CaPd2Ge [Cmcm] | r²SCAN | energy above hull 70 meV/atom | cohesive energy 4.26 eV/atom | states at Fermi level 0.38 per eV per atom | unenhanced Sommerfeld coefficient 3.56 mJ/(mol K²) | density 7.23 g/cm³
Y6IrSn2 [P-62m] | r²SCAN | energy above hull 46 meV/atom | cohesive energy 5.00 eV/atom | states at Fermi level 0.76 per eV per atom | unenhanced Sommerfeld coefficient 16.11 mJ/(mol K²) | density 6.42 g/cm³ | formation energy with spin-orbit coupling -0.734 eV/atom
TaPt9Ga2 [P4/mmm] | r²SCAN | energy above hull 0.0 meV/atom | cohesive energy 5.99 eV/atom | states at Fermi level 0.40 per eV per atom | unenhanced Sommerfeld coefficient 11.4 mJ/(mol K²) | density 18.9 g/cm³ | formation energy with spin-orbit coupling -0.568 eV/atom
YThAl6 [P-6m2] | r²SCAN | energy above hull 0.0 meV/atom | cohesive energy 4.40 eV/atom | states at Fermi level 0.17 per eV per atom | unenhanced Sommerfeld coefficient 3.28 mJ/(mol K²) | density 4.88 g/cm³ | formation energy with spin-orbit coupling -0.453 eV/atom
CrMn3Ni12 [P4/mmm] | r²SCAN | energy above hull 8 meV/atom | cohesive energy 4.46 eV/atom | states at Fermi level 0.58 per eV per atom | unenhanced Sommerfeld coefficient 21.9 mJ/(mol K²) | density 8.61 g/cm³
Ca2RhAu3Ge4 [P-4m2] | r²SCAN | energy above hull 93 meV/atom | cohesive energy 4.04 eV/atom | states at Fermi level 0.51 per eV per atom | unenhanced Sommerfeld coefficient 12.1 mJ/(mol K²) | density 8.94 g/cm³ | formation energy with spin-orbit coupling -0.521 eV/atom
ScNb2Pd9 [P4/mmm] | r²SCAN | energy above hull 60 meV/atom | cohesive energy 5.02 eV/atom | states at Fermi level 0.64 per eV per atom | unenhanced Sommerfeld coefficient 18.0 mJ/(mol K²) | density 10.66 g/cm³
Y4Pt3 [R-3] | r²SCAN | energy above hull 33 meV/atom | cohesive energy 5.96 eV/atom | states at Fermi level 0.61 per eV per atom | unenhanced Sommerfeld coefficient 10.08 mJ/(mol K²) | density 9.55 g/cm³ | formation energy with spin-orbit coupling -1.148 eV/atom
Sc6Ge2PSe3 [C2/m] | r²SCAN | energy above hull 0.0 meV/atom | cohesive energy 5.15 eV/atom | states at Fermi level 0.20 per eV per atom | unenhanced Sommerfeld coefficient 5.8 mJ/(mol K²) | density 4.62 g/cm³
Tm5S7 [C2/m] | r²SCAN | energy above hull 5 meV/atom | states at Fermi level 0.11 per eV per atom | unenhanced Sommerfeld coefficient 3.1 mJ/(mol K²) | density 6.81 g/cm³
Ba4CuGa4 [P42/nmc] | r²SCAN | energy above hull 59 meV/atom | cohesive energy 2.98 eV/atom | states at Fermi level 0.25 per eV per atom | unenhanced Sommerfeld coefficient 5.40 mJ/(mol K²) | density 5.14 g/cm³
La3NiCu3 [C2/m] | r²SCAN | energy above hull 12 meV/atom | cohesive energy 4.21 eV/atom | states at Fermi level 0.59 per eV per atom | unenhanced Sommerfeld coefficient 9.73 mJ/(mol K²) | density 6.95 g/cm³
Mg4Pd2InAl [P-6m2] | r²SCAN | energy above hull 54 meV/atom | cohesive energy 3.09 eV/atom | states at Fermi level 0.32 per eV per atom | unenhanced Sommerfeld coefficient 5.92 mJ/(mol K²) | density 4.95 g/cm³
CaY2In2 [P4/mbm] | r²SCAN | energy above hull 40 meV/atom | cohesive energy 3.55 eV/atom | states at Fermi level 0.55 per eV per atom | unenhanced Sommerfeld coefficient 6.45 mJ/(mol K²) | density 5.05 g/cm³
WRh2Pt6 [P4_2/mnm] | r²SCAN | energy above hull 0.0 meV/atom | cohesive energy 6.12 eV/atom | states at Fermi level 0.97 per eV per atom | unenhanced Sommerfeld coefficient 20.52 mJ/(mol K²) | density 19.31 g/cm³ | formation energy with spin-orbit coupling -0.223 eV/atom
BaMg4Si2 [Cmmm] | r²SCAN | energy above hull 35 meV/atom | cohesive energy 2.87 eV/atom | states at Fermi level 0.28 per eV per atom | unenhanced Sommerfeld coefficient 4.55 mJ/(mol K²) | density 2.91 g/cm³
IrZn2Si [P63/mmc] | r²SCAN | energy above hull 0.0 meV/atom | cohesive energy 4.13 eV/atom | states at Fermi level 0.16 per eV per atom | unenhanced Sommerfeld coefficient 1.52 mJ/(mol K²) | density 9.93 g/cm³ | formation energy with spin-orbit coupling -0.432 eV/atom
CaFe4Ga8 [I4/mmm] | r²SCAN | energy above hull 39 meV/atom | cohesive energy 3.54 eV/atom | states at Fermi level 0.47 per eV per atom | unenhanced Sommerfeld coefficient 14.6 mJ/(mol K²) | density 6.99 g/cm³
Y2NiCu3Al4 [P-4m2] | r²SCAN | energy above hull 62 meV/atom | cohesive energy 4.37 eV/atom | states at Fermi level 0.52 per eV per atom | unenhanced Sommerfeld coefficient 12.3 mJ/(mol K²) | density 5.26 g/cm³
Ca3MgSn [Cmcm] | r²SCAN | energy above hull 102 meV/atom | cohesive energy 2.64 eV/atom | states at Fermi level 0.45 per eV per atom | unenhanced Sommerfeld coefficient 5.35 mJ/(mol K²) | density 2.87 g/cm³ | formation energy with spin-orbit coupling -0.397 eV/atom
Mg8Zn2Ga [C2/m] | r²SCAN | energy above hull 33 meV/atom | cohesive energy 1.83 eV/atom | states at Fermi level 0.32 per eV per atom | unenhanced Sommerfeld coefficient 8.2 mJ/(mol K²) | density 2.98 g/cm³
4H-Cu [P6_3/mmc] | r²SCAN | energy above hull 4 meV/atom | cohesive energy 3.89 eV/atom | states at Fermi level 0.30 per eV per atom | unenhanced Sommerfeld coefficient 0.70 mJ/(mol K²) | density 9.22 g/cm³; vs experiment: Cu (Fm-3m): Sommerfeld coefficient = 0.696 mJ/(mol K²) (low-temperature calorimetry), density = 8.933 g/cm³ (polycrystal, drawn wire); Cu (fcc, Fm-3m): cohesive energy = 337.4 kJ/mol (heat of sublimation)
EuPdGa3 [Cmcm] | r²SCAN | energy above hull 0.0 meV/atom | cohesive energy 3.68 eV/atom | states at Fermi level 0.40 per eV per atom | unenhanced Sommerfeld coefficient 4.65 mJ/(mol K²) | density 8.00 g/cm³
Na2ScPaTe4 [P2/m] | r²SCAN+rVV10 | energy above hull 23 meV/atom | cohesive energy 4.14 eV/atom | states at Fermi level 0.32 per eV per atom | unenhanced Sommerfeld coefficient 6.00 mJ/(mol K²) | density 5.75 g/cm³ | formation energy with spin-orbit coupling -1.214 eV/atom